Calculated properties

| Formula | Symmetry | Method | Result |
|---|---|---|---|
| C10H12CuN8O | P-1 | r²SCAN+rVV10 | DOS effective mass m_d* of the conduction band 20 mₑ; N_c at 300 K 2.3e+21 cm⁻³; splitting between the lowest CB and the next like-spin CB 1.18 eV; valence-band density-of-states effective mass 19 mₑ; valence band effective density of states N_v at 300 K 2e+21 cm⁻³; splitting between the top valence band and the next same-spin band 0.22 eV |
| BaBi2Te4 | Cmcm | r²SCAN+rVV10 | DOS effective mass m_d* of the conduction band 0.25 mₑ; N_c at 300 K 3.2e+18 cm⁻³; E_CB2 − E_CB1 0.04 eV; effective hole mass 1.5 mₑ; valence-band density-of-states effective mass 2.0 mₑ; valence band effective density of states N_v at 300 K 7.2e+19 cm⁻³ |
| RbMnVI6 | C2 | r²SCAN+U+rVV10 | DOS effective mass m_d* of the conduction band 3.9 mₑ; N_c at 300 K 2e+20 cm⁻³; splitting between the lowest CB and the next like-spin CB 0.98 eV; separation between E_c↑ and E_c↓ 1.38 eV; effective hole mass 3.0 mₑ; valence-band density-of-states effective mass 2.2 mₑ |
| GeF4 | I-43m | r²SCAN+rVV10 | DOS effective mass m_d* of the conduction band 0.71 mₑ; N_c at 300 K 1.5e+19 cm⁻³; effective hole mass 5.7 mₑ; valence-band density-of-states effective mass 11 mₑ; valence band effective density of states N_v at 300 K 8.8e+20 cm⁻³; VB1–VB2 splitting 0.00 eV |
| Rb3LaU2Se6 | C2/m | r²SCAN+rVV10 | DOS effective mass m_d* of the conduction band 0.70 mₑ; N_c at 300 K 1.5e+19 cm⁻³; splitting between the lowest CB and the next like-spin CB 0.30 eV; separation between E_c↑ and E_c↓ 0.29 eV; effective hole mass 2.9 mₑ; valence-band density-of-states effective mass 5.6 mₑ |
| K2Ce2S5 | Cmce | r²SCAN+rVV10 | DOS effective mass m_d* of the conduction band 12 mₑ; N_c at 300 K 1.1e+21 cm⁻³; E_CB2 − E_CB1 0.00 eV; effective hole mass 1.6 mₑ; valence-band density-of-states effective mass 4.4 mₑ; valence band effective density of states N_v at 300 K 2.3e+20 cm⁻³ |
| Ra2MgNpO6 | Fm-3m | r²SCAN | DOS effective mass m_d* of the conduction band 26 mₑ; N_c at 300 K 3.3e+21 cm⁻³; splitting between the lowest CB and the next like-spin CB 0.00 eV; valence-band density-of-states effective mass 30 mₑ; valence band effective density of states N_v at 300 K 4.2e+21 cm⁻³; splitting between the top valence band and the next same-spin band 0.49 eV |
| Ca3(BO3)P | P63/mmc | r²SCAN | DOS effective mass m_d* of the conduction band 2.4 mₑ; N_c at 300 K 9.3e+19 cm⁻³; E_CB2 − E_CB1 0.01 eV; effective hole mass 1.7 mₑ; valence-band density-of-states effective mass 13 mₑ; valence band effective density of states N_v at 300 K 1.1e+21 cm⁻³ |
| Rb3NaZn2F8 | P-3m1 | r²SCAN | DOS effective mass m_d* of the conduction band 0.58 mₑ; N_c at 300 K 1.1e+19 cm⁻³; E_CB2 − E_CB1 2.14 eV; effective hole mass 15 mₑ; valence-band density-of-states effective mass 22 mₑ; valence band effective density of states N_v at 300 K 2.6e+21 cm⁻³ |
| LiTlTmCl5 | C2/c | r²SCAN+rVV10 | DOS effective mass m_d* of the conduction band 2.1 mₑ; N_c at 300 K 7.8e+19 cm⁻³; E_CB2 − E_CB1 0.24 eV; effective hole mass 1.3 mₑ; valence-band density-of-states effective mass 1.9 mₑ; valence band effective density of states N_v at 300 K 6.5e+19 cm⁻³ |
| GeF2 | C2/c | r²SCAN+rVV10 | DOS effective mass m_d* of the conduction band 1.2 mₑ; N_c at 300 K 3.1e+19 cm⁻³; E_CB2 − E_CB1 0.46 eV; effective hole mass 1.5 mₑ; valence-band density-of-states effective mass 2.4 mₑ; valence band effective density of states N_v at 300 K 9.2e+19 cm⁻³ |
| Ga2AlCrSe6 | C2/c | r²SCAN | DOS effective mass m_d* of the conduction band 2.2 mₑ; N_c at 300 K 8.5e+19 cm⁻³; splitting between the lowest CB and the next like-spin CB 0.10 eV; effective hole mass 0.85 mₑ; valence-band density-of-states effective mass 2.3 mₑ; valence band effective density of states N_v at 300 K 8.8e+19 cm⁻³ |